monoclinic NaNiO$_2$
functional: BLYP
unit cell volume (8 atoms): 84.80 Å³